crystal & symmetry & functional & birefringence (extraordinary less ordinary index) \\
\hline
tetragonal Y₂VAsO₈ & I-4m2, no. 119 & PBEsol & 0.182 \\
cubic LiTiIrSn intermetallic & F-43m, no. 216 & PBEsol & 0.000 \\